First-principles data

Rb4OsN3 (P-1) was studied in r2SCAN+rVV10, where its me* equals 1.10 mₑ.
Within r2SCAN, La2O2(SO4) (lanthanum oxysulphate) (I-42m, No. 121) is found to have a me* of 3.20 mₑ.
ScSbO4 (P2/c, No. 13) was studied in LDA, where its me* equals 0.50 mₑ.
C14H6Mn2O6 (P-1, No. 2) was studied in r2SCAN+rVV10 (remark: doubtful), where its me* equals 5.95 mₑ.
Ca2SiO4 (calcium orthosilicate) (P21/c, No. 14) was studied in r2SCAN, where its me* equals 0.50 mₑ.
the silver tantalum sulfide Ag3TaS4 (P-43m, No. 215) was studied in r2SCAN+rVV10, where its me* equals 0.61 mₑ.
Within PBEsol, intermetallic OsGa2 (Fddd, No. 70) is found to have a me* of 2.03 mₑ.
Ba3In4O9 (R32) was studied in LAK, where its me* equals 0.29 mₑ.
LiGeSbF6 (P3) was studied in r2SCAN+rVV10, where its me* equals 1.50 mₑ.
KPH (P1) (-1.5% uniaxial strain along [100]) was studied in r2SCAN (remark: doubtful: this method may have relaxed the cell to another structure than the given one), where its me* equals 0.52 mₑ.
Within MS0, ordered Cs0.5Rb0.5CaP (P4mm, No. 99) is found to have a me* of 0.31 mₑ.
Within r2SCAN, ZrThGe2O8 (I-4m2, No. 119) is found to have a me* of 0.56 mₑ.